HSE06 hybrid DFT gives tetragonal WVMoCr [P4mm] a cell volume V of 55.46 Å³, a number of formula units Z of 1 and a volume per atom of 13.87 Å³.